Computed values

La2AlCrO6 (C2/m), at 600 K by r2SCAN+U => 50% thermal conductivity accumulation frequency at 100 nm grain size 111 cm^-1, 90% thermal conductivity accumulation frequency at 100 nm grain size 427 cm^-1
TlBO2 (thallium metaborate) (P41) by r²SCAN => average QTAIM atomic volume of Tl 33.6 Å3, average QTAIM atomic volume of B 1.4 Å3, average QTAIM atomic volume of O 14.8 Å3
C26H32Cl2N4NiO2 (P-1) by r2SCAN+rVV10 => enthalpy of formation -0.21 eV atom⁻¹
mullite-type Bi2Al4O9 by HSE06 => calculated band-gap energy 4.19 eV